crystal  functional  isotropic part of the ¹³C hyperfine tensor at C1 [MHz]  number of nuclear memories per center  FID time T2* [µs]  T_2 [ms]
NV (charge state −1) in diamond with a C-13 isotope fraction of 0.5% under an applied strain of (+1, −1, 0)%  Ours   (PBE, 216 sites) and PyCCE  114  0.176  3.93  1.92